PBEsol gives Hg₂CdMgSe₄ [P3m1, no. 156] a unit cell volume of 224.1 Å³, a number of formula units Z of 1 and a volume per atom of 28.02 Å³.

r²SCAN predicts that Ga₃In₂N₅ [I4̄m2, no. 119] has a unit-cell volume (20 atoms) of 258.9 Å³ and a volume per atom of 12.94 Å³.

PBEsol predicts that CaBaCO₃F₂ [P6₃/mmc, no. 194] has a conventional cell volume of 211.0 Å³ and a number of formula units Z of 2.

PBE predicts that InAl₂AsBi₂ [Cm, no. 8] has a volume of the conventional unit cell (12 atoms) of 379.7 Å³.

r²SCAN+U predicts that GaFeSr₃O₆ [Cmcm, no. 63] has a unit cell volume of 605.0 Å³ and a number of atoms in the cell of 44.

r²SCAN+rVV10 predicts that cesium tetrabromopalladate [P4/mmm, no. 123] has a unit cell volume (7 atoms) of 285.0 Å³.

PBE gives sodium tetrafluoroscandate [R3̄m, no. 166] a conventional cell volume (hexagonal axes) of 228.6 Å³, a number of atoms in the cell of 18 and a volume per atom of 12.70 Å³.

rev-vdW-DF2 gives antimony sesquioxide [Pmmn, no. 59] a unit cell volume (Z = 2) of 169.8 Å³.

MACE-MPA-0 (machine-learned potential) gives GaNiV₄ [Cmmm, no. 65] a volume of the conventional unit cell of 160.3 Å³ and a number of atoms in the cell of 12.

BEEF-vdW gives Y4Ni2CdSn [I4/mcm] a conventional cell volume (32 atoms) of 781.1 Å³.

r²SCAN+D3(BJ)-ATM gives SnTiSr₂O₆ [Pmm2, no. 25] a conventional cell volume (Z = 1) of 126.3 Å³ and a volume per atom of 12.63 Å³.

BEEF-vdW predicts that W3TiC4 [Pmm2] has a volume of the unit cell (8 atoms) of 84.73 Å³ and a volume per atom of 10.59 Å³.

r²SCAN+SOC gives Sc2SnSeS3 [Cm] a volume of the conventional unit cell (14 atoms) of 345.1 Å³.

r²SCAN predicts that sodium azide [P4/mbm, no. 127] has a cell volume V of 103.7 Å³ and a number of atoms in the cell of 8.

r²SCAN+rVV10 gives Bi₄Ca₁₀O₃ [I4/mmm, no. 139] a conventional cell volume (34 atoms) of 819.4 Å³.

PBE+D3(BJ) predicts that cadmium diiodide [R3̄m, no. 166] has a unit cell volume (hexagonal axes) of 320.5 Å³ and a number of formula units Z of 3.